{"compound": "CaFe3O5", "space_group": "Cmcm", "method": "HSE06", "MFP below which phonons contribute 50% of κ_lat at 300 K (HSE06, BTE) [nm]": 16.9, "4-phonon scattering normalised by total scattering for heat-transporting modes at 300 K (phonon Boltzmann equation, HSE06 hybrid DFT) [%]": 9.9}